When HfTe4 (Cccm) is calculated with r2SCAN+rVV10, the net spin moment is 0.0 Bohr magnetons per atom.
When Cr3As (Pm-3n, cubic) is calculated with r2SCAN, the net spin moment is 0.0 Bohr magnetons per atom.
When a (11-20)-oriented Co2BiO6 surface (P-31m, trigonal) (4.9 Å thick layer) is calculated with r2SCAN, the net spin moment is 0.3 Bohr magnetons per atom.
When LiTlCd2FeS4 (P3m1) is calculated with r2SCAN, the net spin moment is 0.0 Bohr magnetons per atom.
We ran r2SCAN on Mn3CuAl4 (P4/mmm, tetragonal) and found that its net spin moment is 0.0 Bohr magnetons per atom.
When Ga3SbSe3 (R3m) is calculated with r2SCAN+rVV10, the net spin moment is 0.0 Bohr magnetons per atom.
When Ni5Si (Cm, monoclinic) is calculated with r2SCAN, the net spin moment is 0.3 Bohr magnetons per atom.
When Hf3Mn2In (P4/mmm, tetragonal) is calculated with r2SCAN, the net spin moment is 0.0 Bohr magnetons per atom.
We ran r2SCAN on CoNi12Sb3 (P4/mmm, tetragonal) and found that its net spin moment is 0.2 Bohr magnetons per atom.
We ran PBEsol on Na2TlW2Mo2O12 (P4_2/nnm, tetragonal) and found that its net spin moment is 0.0 Bohr magnetons per atom.
We ran r2SCAN+rVV10 on NbV2MoTe8 (Pmm2, orthorhombic) and found that its net spin moment is 0.1 Bohr magnetons per atom.
We ran r2SCAN on Cs3Na2LaF9 (P-3m1, trigonal) and found that its net spin moment is 0.1 Bohr magnetons per atom.
We ran r2SCAN on FeCoNi6 (Cmcm, orthorhombic) (ε_biax = +1% in the (010) plane) and found that its net spin moment is 1.2 Bohr magnetons per atom.
When Pd5Co2Sn (I4/mmm) is calculated with LDA, the net spin moment is 0.6 Bohr magnetons per atom.
We ran PBEsol on Ru4NiAu (P4/mmm, tetragonal) (remark: doubtful) and found that its net spin moment is 0.1 Bohr magnetons per atom.
We ran r2SCAN on CaTaWC (Cmcm, orthorhombic) and found that its net spin moment is 0.0 Bohr magnetons per atom.